LaLuO3 (space group Pnma) by PET-MAD-S 1.6+D3(BJ) (machine-learned potential) => unit cell volume (Z = 4) 285.9 Å³